Calculated properties

r²SCAN+U gives K4NpPu3O8 (R-3m) a sizes of spin moments (with spin-orbit coupling, Np) of 3.24 μB, a sizes of spin moments (with spin-orbit coupling, Pu) of 4.25 μB and a net spin moment (with spin-orbit coupling) of 8.73 μB per formula unit.